First-principles data

| crystal | symmetry | system | method | result |
|---|---|---|---|---|
| La3CoAlS7 | #173 | - | DFT-r2SCAN | vibrational entropy (50 K) 40 J/(mol K); vibrational entropy (100 K) 124 J/(mol K); vibrational entropy (200 K) 271 J/(mol K); vibrational entropy (298 K) 376 J/(mol K); vibrational entropy (600 K) 575 J/(mol K); vibrational entropy (1000 K) 725 J/(mol K) |
| Sr3CuGa3 | #12 | - | DFT-r2SCAN | energy above hull 60 meV/atom; cohesive energy 2.92 eV/atom; states at Fermi level 0.66 per eV per atom; unenhanced Sommerfeld coefficient 10.92 mJ/(mol K²); density 4.67 g/cm³ |
| Y5Ir4In | #123 | - | DFT-r2SCAN | energy above hull 23 meV/atom; cohesive energy 5.98 eV/atom; states at Fermi level 0.36 per eV per atom; unenhanced Sommerfeld coefficient 8.5 mJ/(mol K²); density 10.32 g/cm³; formation energy with spin-orbit coupling -0.807 eV/atom |
| Ta5B3C2 | #63 | - | a learned potential, harmonic, at constant volume, on a structure that the potential relaxed and DFT didn't | harmonic heat capacity at 298 K by a learned potential 184 J/(mol K) |
| LaNiSi2 | #166 | - | PBEsol+DMFT | electronic heat capacity coefficient γ 3.640 mJ/(mol K²) |
| Pu3ICl7 | P3m1 | - | r²SCAN+rVV10 | energy above hull 127 meV/atom; cohesive energy 4.23 eV/atom; states at Fermi level 0.72 per eV per atom; unenhanced Sommerfeld coefficient 18.7 mJ/(mol K²); density 4.74 g/cm³; formation energy with spin-orbit coupling -2.200 eV/atom |
| GdAg6O8Cl | #225 | - | DFT-r2SCAN | energy above hull 0.0 meV/atom; cohesive energy 3.62 eV/atom; states at Fermi level 0.60 per eV per atom; unenhanced Sommerfeld coefficient 22.6 mJ/(mol K²); density 6.57 g/cm³ |
| L21 NbCo2Al (110) surface | - | 8.3 Å thin film | PBEsol+DMFT | electronic heat capacity coefficient γ 13.332 mJ/(mol K²) |
| SrCaMgSi2O7 | P21 | - | DFT-r2SCAN | vibrational entropy (50 K) 16 J/(mol K); vibrational entropy (100 K) 58 J/(mol K); vibrational entropy (200 K) 145 J/(mol K); vibrational entropy (298 K) 220 J/(mol K); vibrational entropy (600 K) 386 J/(mol K); vibrational entropy (1000 K) 528 J/(mol K) |
| Ca2MgNBi | P4/mmm | - | DFT-r2SCAN | entropy at 298.15 K 150.65 J/(mol K) |
| V2Fe5 | I4/mmm | - | DFT-r2SCAN | energy above hull 51 meV/atom; cohesive energy 4.74 eV/atom; states at Fermi level 0.59 per eV per atom; unenhanced Sommerfeld coefficient 9.80 mJ/(mol K²); density 7.47 g/cm³ |
| Ti6Rh7Ga16 | Fm-3m | - | DFT-r2SCAN | energy above hull 64 meV/atom; cohesive energy 4.45 eV/atom; states at Fermi level 0.48 per eV per atom; unenhanced Sommerfeld coefficient 32.8 mJ/(mol K²); density 8.02 g/cm³ |
| Nb2MnCo3 | #194 | - | DFT-r2SCAN | energy above hull 119 meV/atom; cohesive energy 5.12 eV/atom; states at Fermi level 1.21 per eV per atom; unenhanced Sommerfeld coefficient 17.10 mJ/(mol K²); density 8.75 g/cm³ |
| Ba2CaLaTe4 | #10 | - | r²SCAN+rVV10 | energy above hull 32 meV/atom; cohesive energy 4.58 eV/atom; states at Fermi level 0.30 per eV per atom; unenhanced Sommerfeld coefficient 5.68 mJ/(mol K²); density 5.35 g/cm³; formation energy with spin-orbit coupling -1.960 eV/atom |
| Zr5Co2Pd | I4/mcm | - | DFT-r2SCAN | energy above hull 65 meV/atom; cohesive energy 5.53 eV/atom; states at Fermi level 0.77 per eV per atom; unenhanced Sommerfeld coefficient 14.48 mJ/(mol K²); density 7.61 g/cm³ |
| ScIr3B4 | P63/m | - | DFT-r2SCAN | vibrational entropy (50 K) 10.4 J/(mol K); vibrational entropy (100 K) 43.2 J/(mol K); vibrational entropy (200 K) 109.6 J/(mol K); vibrational entropy (298 K) 164.8 J/(mol K); vibrational entropy (600 K) 285.6 J/(mol K); vibrational entropy (1000 K) 382.4 J/(mol K) |